First-principles data

| Crystal | Space group | Theory | Result |
|---|---|---|---|
| Mo3Nb2 | I4/mmm | PBEsol | cell volume V 160.7 Å³; number of formula units Z 2 |
| Mn3Ca5O8 | F222 | r2SCAN+U | cell volume V (Z = 4) 812.2 Å³ |
| cubic yttrium oxide | Ia-3 | r2SCAN+U | cell volume V 1194 Å³; number of formula units Z 16; volume per atom 14.93 Å³ |
| NpCeTl2Se4 | P2/m | r2SCAN+rVV10 | cell volume V (Z = 1) 244.3 Å³ |
| TiHfSr2O6 | P4/m | MACE-MPA-0 (machine-learned potential) | cell volume V 131.0 Å³; number of formula units Z 1; volume per atom 13.10 Å³ |
| PtPdCo2Si4 | Pm | MACE-MPA-0 (machine-learned potential) | cell volume V (8 atoms) 106.3 Å³ |
| D023 zirconium trialuminide | - | rev-vdW-DF2 | cell volume V 277.1 Å³; number of formula units Z 4 |
| TiO2 (titanium dioxide) | P6_222 | PBEsol | cell volume V 177.4 Å³; number of atoms in the cell 9; volume per atom 19.71 Å³ |
| TcMoBr7 | P-1 | r2SCAN+rVV10 | cell volume V (Z = 2) 508.0 Å³ |
| Ga3AlSc4 | Cm | r2SCAN | cell volume V 315.7 Å³; number of formula units Z 2 |
| cubic magnesium silicide | - | PBEsol | cell volume V 252.5 Å³; number of formula units Z 4 |
| Na2Pt2P2SO7 | Cm | WC | cell volume V 432.1 Å³; number of formula units Z 2 |
| Al16Ti28N17 | P3m1 | r2SCAN | cell volume V (61 atoms) 780.8 Å³; volume per atom 12.80 Å³ |
| PbBa2Te3 | P-3m1 | r2SCAN | cell volume V 245.5 Å³; number of formula units Z 1 |
| Li5Ge | R32 | optB88-vdW | cell volume V (hexagonal axes) 290.8 Å³; number of formula units Z 3 |
| Cu3CoP4O16 | Pm | r2SCAN+U | cell volume V (24 atoms) 294.2 Å³ |
| AsSeI | P2_1/m | PBE | cell volume V (Z = 2) 209.0 Å³ |
| BiTlO2 | Pbcm | r2SCAN | cell volume V (Z = 4) 345.3 Å³ |
| PtV3S7Te | R3m | r2SCAN | cell volume V (hexagonal axes, 36 atoms) 702.6 Å³ |
| In5Al2As4P3 | R3m | LDA | cell volume V (hexagonal axes, Z = 3) 1046 Å³ |
| half-Heusler LuNiSb | F-43m | BLYP | cell volume V 258.1 Å³; number of atoms in the cell 12 |
| Ru2HfSc2 | P-3m1 | HSE06 | cell volume V (5 atoms) 96.95 Å³; volume per atom 19.39 Å³ |
| Nb4MnSi | P4/mcc | r2SCAN | cell volume V (12 atoms) 197.4 Å³ |
| Mg2ZnBN3 | R3m | r2SCAN+rVV10 | cell volume V (hexagonal axes) 251.6 Å³; number of atoms in the cell 21 |
| In4Sc2O9 | P-3c1 | r2SCAN+rVV10 | cell volume V 369.6 Å³; number of formula units Z 2 |
| LaAcSe2I2 | R-3m | HSEsol | cell volume V (hexagonal axes, Z = 6) 1412 Å³ |
| NaRb2SbSe2S2 | Fmm2 | r2SCAN+rVV10 | cell volume V 953.0 Å³; number of atoms in the cell 32 |
| MnNiMg6O8 | P4/mmm | r2SCAN+U | cell volume V (Z = 1) 152.6 Å³; volume per atom 9.540 Å³ |
| ScHfSb2 | R-3m | r2SCAN | cell volume V (hexagonal axes, 12 atoms) 297.2 Å³ |
| Co2MnLu2 | Immm | r2SCAN | cell volume V (10 atoms) 174.7 Å³ |
| Ca2Au2PSb | P3m1 | PBEsol | cell volume V 134.1 Å³; number of formula units Z 1 |
| CrTlBr3 | C2/c | r2SCAN+rVV10 | cell volume V 576.0 Å³; number of atoms in the cell 20; volume per atom 28.80 Å³ |